Computed values

compound  space group  case  theory  remark  result
HfTi2PdNi3As4  Pm  -  PBEsol+DMFT  -  max. long-lived d moment (PM state) 0.096 Bohr magnetons; largest instantaneous d-shell moment m_inst 1.620 Bohr magnetons; quasiparticle mass enhancement 1.194
(1 1 0) ZnPdRhFe surface  F-43m  6.3 Å thick layer  PBEsol+DMFT  -  max. long-lived d moment (PM state) 2.937 Bohr magnetons; largest instantaneous d-shell moment m_inst 3.054 Bohr magnetons
RhFe₄Nb  F-43m  -  PBEsol+DMFT  -  max. long-lived d moment (PM state) 1.130 Bohr magnetons; largest instantaneous d-shell moment m_inst 2.062 Bohr magnetons
HfCo2In  Fm-3m  -  PBEsol+DMFT  -  max. long-lived d moment (PM state) 0.481 Bohr magnetons; largest instantaneous d-shell moment m_inst 1.461 Bohr magnetons; quasiparticle mass enhancement 1.998
SnMn₃N  Cmcm  -  PBEsol+DMFT  -  max. long-lived d moment (PM state) 2.721 Bohr magnetons; largest instantaneous d-shell moment m_inst 3.096 Bohr magnetons
MnPt7  Cmmm  -1.5% biaxial strain in the (001) plane  PBEsol+DMFT  -  max. long-lived d moment (PM state) 3.881 Bohr magnetons; largest instantaneous d-shell moment m_inst 3.996 Bohr magnetons
PtMnGe  P6₃/mmc  -  PBEsol+DMFT  -  max. long-lived d moment (PM state) 3.421 Bohr magnetons; largest instantaneous d-shell moment m_inst 3.592 Bohr magnetons
V₃CrC₂N₂  P-6m2  -  PBEsol+DMFT  -  max. long-lived d moment (PM state) 0.247 Bohr magnetons; largest instantaneous d-shell moment m_inst 1.877 Bohr magnetons; quasiparticle mass enhancement 1.326
Ir4Co6AgRh  Fmm2  -  PBEsol+DMFT  -  max. long-lived d moment (PM state) 0.993 Bohr magnetons; largest instantaneous d-shell moment m_inst 1.699 Bohr magnetons; quasiparticle mass enhancement 2.004
Cu₄CoTi  F-43m  in the ZrCoCu₄ lattice  PBEsol+DMFT  -  max. long-lived d moment (PM state) 0.870 Bohr magnetons; largest instantaneous d-shell moment m_inst 1.687 Bohr magnetons; quasiparticle mass enhancement 1.739
Sn₄VTe₁₀  P-3m1  -2% [11-20] uniaxial strain  PBEsol+DMFT  -  max. long-lived d moment (PM state) 2.483 Bohr magnetons; largest instantaneous d-shell moment m_inst 2.807 Bohr magnetons
Al₂Fe₇  P-3m1  -  PBEsol+DMFT  -  max. long-lived d moment (PM state) 2.293 Bohr magnetons; largest instantaneous d-shell moment m_inst 2.593 Bohr magnetons
B2 cobalt aluminide  Pm-3m  -  PBEsol+DMFT  -  max. long-lived d moment (PM state) 0.137 Bohr magnetons; largest instantaneous d-shell moment m_inst 1.314 Bohr magnetons; quasiparticle mass enhancement 1.381
Ga₂Rh₄CrMg  P4/mmm  -  PBEsol+DMFT  -  max. long-lived d moment (PM state) 3.108 Bohr magnetons; largest instantaneous d-shell moment m_inst 3.410 Bohr magnetons
Pd₉Fe₇  I4/mmm  (110) biaxial strain, ε = +1%  PBEsol+DMFT  not the ground state  max. long-lived d moment (PM state) 2.853 Bohr magnetons; largest instantaneous d-shell moment m_inst 2.981 Bohr magnetons
Ba2MoO4  I4/mmm  -  PBEsol+DMFT  -  max. long-lived d moment (PM state) 1.024 Bohr magnetons; largest instantaneous d-shell moment m_inst 1.917 Bohr magnetons; quasiparticle mass enhancement 2.217
Mn₂LaSiN  Cmcm  [100] axis strained by +1.5%, remaining dimensions unchanged  PBEsol+DMFT  -  max. long-lived d moment (PM state) 3.657 Bohr magnetons; largest instantaneous d-shell moment m_inst 3.846 Bohr magnetons
Mo₂CrLi₃O₆  C2/m  -  PBEsol+DMFT  not the ground state  max. long-lived d moment (PM state) 2.137 Bohr magnetons; largest instantaneous d-shell moment m_inst 2.461 Bohr magnetons
AlCo₇  Fm-3m  -1.5% [001] uniaxial strain  PBEsol+DMFT  -  max. long-lived d moment (PM state) 0.737 Bohr magnetons; largest instantaneous d-shell moment m_inst 1.648 Bohr magnetons; quasiparticle mass enhancement 2.087
GaTi₂C  R3m  -  PBEsol+DMFT  -  max. long-lived d moment (PM state) 0.071 Bohr magnetons; largest instantaneous d-shell moment m_inst 1.561 Bohr magnetons; quasiparticle mass enhancement 1.102
MnTi3C2As2  P3m1  neutral Ti vacancy (site 2 of 3), 32-atom cell  PBEsol+DMFT  -  max. long-lived d moment (PM state) 1.672 Bohr magnetons; largest instantaneous d-shell moment m_inst 2.442 Bohr magnetons
FeTiSi  P-62m  vanadium-for-titanium substitution, 1 out of 9  PBEsol+DMFT  -  max. long-lived d moment (PM state) 0.805 Bohr magnetons; largest instantaneous d-shell moment m_inst 1.924 Bohr magnetons
Mo₂VN₃  R32  -  PBEsol+DMFT  -  max. long-lived d moment (PM state) 0.176 Bohr magnetons; largest instantaneous d-shell moment m_inst 1.711 Bohr magnetons; quasiparticle mass enhancement 1.183
L12 Fe₃Ge  -  +1% [001] uniaxial strain  PBEsol+DMFT  -  max. long-lived d moment (PM state) 1.557 Bohr magnetons; largest instantaneous d-shell moment m_inst 2.200 Bohr magnetons; quasiparticle mass enhancement 3.950